{"formula": "alpha-V2O5", "sg": "Pmmn", "xc": "PET-OMat-S+D3(BJ) (machine-learned potential)", "volume of the conventional unit cell [Å³]": 181.4, "number of atoms in the cell": 14}
{"formula": "rhombohedral YAgOS", "sg": "R-3m", "xc": "HSE", "unit-cell volume (hexagonal axes) [Å³]": 417.0, "number of formula units Z": 6}